Computed values

compound & space group & case & theory & surface energy σ [J/m^2] \\
\hline
ThCr2Si2-type Rh₂BaAs₂ & - & (101) facet, top layer As, then Rh & r²SCAN & 0.84 \\
Rh₂RuCoLa₈ & P2/m & (010) facet, top layer half a layer of La₂Co, then La₂Rh & r²SCAN & 0.93 \\